Computed values

| compound | symmetry | functional | result |
|---|---|---|---|
| C18H12Br4 | P-1 | r2SCAN+rVV10 | conventional cell volume 423.8 Å³; number of formula units Z 1 |
| In2S (indium(I) sulfide) | Fmm2 | PBEsol | conventional cell volume 292.1 Å³; number of formula units Z 4 |
| AgIn5Se8 | P-42m | r²SCAN | conventional cell volume 407.5 Å³; number of atoms in the cell 14 |
| In2Ga4AlP7 | Imm2 | r2SCAN+rVV10 | conventional cell volume (Z = 2) 604.5 Å³ |